Computed values

[r2SCAN+U] orthorhombic PuCrGa2O8 [Cmmm, #65]: principal component of the electric field gradient at the gallium site = -2.41 ×10²¹ V/m², EFG asymmetry parameter η at the Ga site = 0.35, Ga quadrupolar coupling magnitude = 9.94 MHz, highest nuclear quadrupole resonance frequency of gallium = 5.08 MHz, principal component of the electric field gradient at the chromium site = 6.27 ×10²¹ V/m², EFG asymmetry parameter η at the Cr site = 0.99
[HSE06 + SOC] MgZnSeS [R3m], electrons: thermoelectric power at 600 K and a carrier density of 1e+18 cm⁻³ = -366 μV K⁻¹, thermoelectric power at 600 K and a carrier density of 1e+19 cm⁻³ = -180 μV K⁻¹, thermoelectric power at 600 K and a carrier density of 1e+20 cm⁻³ = -56 μV K⁻¹
[r2SCAN meta-GGA] tetragonal PdLa2BaO5 [P4/mbm, #127], (100) slab, La termination above 2 O: surface energy per unit area = 1.42 J m⁻²
[r2SCAN+U] tetragonal CoZnMg6O8 [P4/mmm, #123]: one-dimensional rms displacement of Mg atoms at 0 K = 0.047 Å, one-dimensional rms displacement of Zn atoms at 0 K = 0.039 Å, one-dimensional rms displacement of Co atoms at 0 K = 0.038 Å, one-dimensional rms displacement of O atoms at 0 K = 0.052 Å